We ran r2SCAN meta-GGA on tetragonal Ag2As2CuFeO8 (P-4, #81) (remark: another spin order may be lower) and found that its total magnetic moment is 5.00 μB/formula unit.

We ran r2SCAN meta-GGA on hexagonal Al3FeTa2 (P6_3/mmc, #194) and found that its total moment μ_tot is 0.00 μB per formula unit.

We ran r2SCAN+rVV10 on tetragonal AgGeSb2 (I-42d, #122) and found that its total spin moment is 0.00 μB/formula unit.

We ran r2SCAN meta-GGA on cubic Cd4S3Se (P-43m, #215) and found that its total spin moment is 0.00 μB/formula unit.

When monoclinic As2Ba2CuO8 (C2/m, #12) is calculated with r2SCAN meta-GGA, the magnetic moment is 0.00 μB per formula unit.

We ran r2SCAN+rVV10 on orthorhombic BaLu2O7Pr2 (Cmc2_1, #36) (remark: 4f moments left out) and found that its magnetic moment per formula unit is 0.00 μB.

When Ba2LaPuO6 (P21/c) is calculated with r2SCAN meta-GGA, the net magnetic moment is 0.00 μB/formula unit.

When orthorhombic CuPRb2 (Cmcm, #63) is calculated with r2SCAN+rVV10, the total moment μ_tot is 0.00 μB per formula unit.

We ran r2SCAN meta-GGA on orthorhombic NbPdTi (Pnma, #62) and found that its net moment per formula unit is 0.00 μB.

When monoclinic BrFSn (P2_1, #4) is calculated with r2SCAN+rVV10, the total magnetic moment per formula unit is 0.00 μB.

When Zr2FeCo3 (R-3m) is calculated with r2SCAN meta-GGA, the total magnetic moment per formula unit is 5.21 μ_B.

We ran r2SCAN meta-GGA on monoclinic S6ScZr3 (C2/m, #12) and found that its net magnetic moment is 0.00 μB/formula unit.

We ran r2SCAN+U on orthorhombic CuO6Pd2Pt (Cmmm, #65) and found that its total magnetic moment per formula unit is 0.88 μ_B.

We ran r2SCAN meta-GGA on BaPt2P3 (P21/c) and found that its total spin moment is 0.00 μB per formula unit.

When orthorhombic Gd3NSe3 (Pnma, #62) is calculated with r2SCAN meta-GGA, the magnetic moment is 7.0 μB per formula unit.

When monoclinic Ca3N6PuU2 (C2/m, #12) is calculated with r2SCAN meta-GGA, the total spin moment is 8.00 μB per formula unit.

We ran PBE+U on hexagonal F9FeK3Mn2 (P6_3/mmc, #194) and found that its total spin moment is 0.00 μB per formula unit.

We ran r2SCAN+U on orthorhombic O6Pb2ReTi (Imma, #74) and found that its total spin moment per formula unit is 1.93 μB.

We ran r2SCAN+rVV10 on rhombohedral K2Mg5O30Sb6Sr2TeTi2 (R3, #146) and found that its total magnetic moment per formula unit is 0.00 μ_B.

When cubic H3SbTi3 (Pm-3n, #223) is calculated with r2SCAN meta-GGA, the magnetic moment per formula unit is 0.00 μB.

When orthorhombic O8Ti2VW (Cmmm, #65) is calculated with HSE06 hybrid DFT (remark: not the ground state), the total moment μ_tot is 3.0 μB per formula unit.

We ran r2SCAN+U on Mg3Ni4O8 (P1) (remark: the magnetic order is undecided) and found that its magnetic moment is 0.67 μB/formula unit.

We ran r2SCAN meta-GGA on rhombohedral Cd2CeNi3 (R3m, #160) (remark: the magnetic order is undecided) and found that its total spin moment is 0.02 μB per formula unit.

When CdI2-type vanadium(IV) telluride is calculated with optPBE-vdW (remark: other calculations of this phase find no net moment), the total spin moment per formula unit is 0.86 μB.

We ran PBE+U on β-cobaltous sulfate and found that its magnetic moment is 0.00 μB per formula unit.

We ran r2SCAN meta-GGA on cubic AgMoO3 (F-43m, #216) and found that its magnetic moment is 0.5 μB/formula unit.

We ran AM05 on orthorhombic AlB4InMn4 (Cmmm, #65) (remark: another spin order may be lower) and found that its total spin moment per formula unit is 3.58 μB.

We ran r2SCAN meta-GGA on vacancy-ordered double perovskite cesium chlorostannate and found that its total spin moment is 0.00 μB per formula unit.

When LaCrO3 (Pnma) is calculated with r2SCAN+U, the total magnetic moment is 0.00 μB/formula unit.

When orthorhombic Fe4Ni3Pt (Pmma, #51) is calculated with r2SCAN meta-GGA, the magnetic moment is 14.06 μB/formula unit.

When AcInAlH (P3m1) is calculated with r2SCAN meta-GGA, the total spin moment is 0.00 μB/formula unit.

We ran r2SCAN meta-GGA on orthorhombic Al4GdNi (Cmcm, #63) and found that its magnetic moment per formula unit is 0.00 μB.